Sr4CoN3 [P21/c] / r²SCAN / unit-cell volume (64 atoms): 1328 Å³
In3GaTe2Se2 [No. 5] / r²SCAN / volume of the conventional unit cell: 490.0 Å³ / number of atoms in the cell: 16
CaMgAuSi2 [No. 119] / MACE-MPA-0 (machine-learned potential) / unit cell volume (Z = 2): 194.3 Å³
Eu2CuAu3Pb4 [No. 21] / PET-OMat-S (machine-learned potential) (remark: doubtful: it relaxed to a cell whose proportions differ from the given one's by over 8%) / cell volume V (20 atoms): 551.9 Å³ / volume per atom: 27.60 Å³
TiFeB [No. 189] / r²SCAN / cell volume V: 90.63 Å³ / number of formula units Z: 3
CaLu2Au3 [P4/mmm] / rSCAN / unit cell volume (Z = 1): 133.9 Å³
ZrWO5 [I4mm] / MACE-MPA-0 (machine-learned potential) / volume of the conventional unit cell: 281.2 Å³ / number of atoms in the cell: 14
Hf3TaO [No. 221] / r²SCAN / volume of the unit cell (Z = 1): 87.27 Å³ / volume per atom: 17.45 Å³
chalcopyrite lithium selenogallate / GGA-PBE / volume of the unit cell (Z = 4): 384.6 Å³
WC-type VN [P-6m2] / r²SCAN / unit cell volume (Z = 1): 16.98 Å³ / volume per atom: 8.490 Å³
MgCoF6 [No. 148] / r²SCAN / volume of the unit cell (hexagonal axes, 24 atoms): 292.1 Å³
CuNi [No. 187] / GGA-PBE / conventional cell volume (2 atoms): 22.79 Å³
PbSb2O6-type strontium metaantimonate [No. 162] / r²SCAN / cell volume: 130.8 Å³ / number of atoms in the cell: 9 / volume per atom: 14.54 Å³
Al2Se3 [Cc] / HSEsol / volume of the conventional unit cell: 490.6 Å³ / number of atoms in the cell: 20
diarsenic trisulfide [No. 62] / r²SCAN+rVV10 / cell volume (20 atoms): 440.0 Å³
epsilon-indium monoselenide [No. 187] / DFT-LDA / volume of the unit cell (8 atoms): 223.2 Å³ / volume per atom: 27.90 Å³
L21 Cu2ZnAl [No. 225] / GGA-PBEsol / volume of the conventional unit cell (16 atoms): 200.7 Å³
ordered Ge0.125Si0.875 [No. 160] / HSE / unit cell volume (hexagonal axes, 24 atoms): 490.1 Å³
TaNb2P3 [No. 5] / PET-OMAD-S (machine-learned potential) / unit cell volume: 372.7 Å³ / number of atoms in the cell: 24
Sc3Mo4 [No. 139] / MACE-MPA-0 (machine-learned potential) / unit cell volume (Z = 2): 259.0 Å³
Sc2AlGaSiO8 [Cm] / GGA-PBEsol / unit cell volume (26 atoms): 270.0 Å³ / volume per atom: 10.38 Å³
ZrTi2VC4 [No. 47] / vdW-DF-cx / volume of the unit cell (Z = 1): 83.57 Å³
NaLuHf2O6 [No. 26] / r²SCAN+rVV10 / cell volume V: 243.2 Å³ / number of atoms in the cell: 20
C [Fd-3m] / PET-OMAD-S (machine-learned potential) / unit cell volume (8 atoms): 44.91 Å³